Ta2WO6 [P42/mnm, tetragonal] by r²SCAN+U -> distance to the next valence band of its spin 0.69 eV